With r²SCAN, we obtain for the (14-50) face of Co4Fe3 (No. 148) a γ_surf of 2.59 J m⁻².
Calculations on the (211) surface of Nb2Al (P42/mnm) with r²SCAN yield a γ_surf of 2.47 J m⁻².
With r2SCAN+rVV10, we obtain for the (010) surface of CaB2C6 (Fmm2) (remark: may be polar) a γ_surf of 1.10 J m⁻².
With r²SCAN, we obtain for the (010) face of PbHfSr2O6 (No. 14) (slab thickness = 8.8 Å) a γ_surf of 1.24 J m⁻².
With r²SCAN, we obtain for the (11-1) face of PtPdOs2Zr2Hf2Sb4 (No. 5) (remark: may be polar) a γ_surf of 1.76 J m⁻².
With r²SCAN, we obtain for the (11-1) surface of β-TaON (P21/c) a γ_surf of 1.44 J m⁻².
Calculations on the (201) face of Ti4N3 (No. 12) with r²SCAN yield a γ_surf of 2.13 J m⁻².
Calculations on the (110) face of ZnMg2S2Se (No. 36) (slab thickness = 12.0 Å) with HSE06 yield a γ_surf of 0.44 J m⁻².
Calculations on the (100) face of Pd17Se15 (No. 221) with r²SCAN yield a γ_surf of 0.75 J m⁻².
Calculations on the (100) face of ZnCa3Te4 (No. 215) with r2SCAN+rVV10 yield a γ_surf of 0.43 J m⁻².
With r²SCAN, we obtain for the (10-14) face of Zr3B4N (No. 166) a γ_surf of 3.03 J m⁻².
With r²SCAN, we obtain for the (001) surface of CuHg2AlS4 (I-4) (remark: may be polar) a γ_surf of 0.48 J m⁻².
Calculations on the (20-21) face of InCd6Sr2 (No. 164) with r²SCAN yield a γ_surf of 0.63 J m⁻².
Calculations on the (11-20) face of ZnCaTeS (No. 156) with r²SCAN yield a γ_surf of 0.36 J m⁻².
With r2SCAN+rVV10, we obtain for the (001) face of ZnBa2AsN (No. 11) (Ba termination above As) a γ_surf of 0.64 J m⁻².
With r²SCAN, we obtain for the (001) surface of Sc5AsSe4 (Immm) (ending in ScSe over Se) a γ_surf of 0.95 J m⁻².